{"formula": "HgPd3", "sg": "I4/mmm", "xc": "r²SCAN", "volume of the unit cell (16 atoms) [Å³]": 257.8}
{"formula": "double perovskite WMnBa2O6", "xc": "MS2", "remark": "not the ground state", "volume of the unit cell [Å³]": 549.0, "number of formula units Z": 4}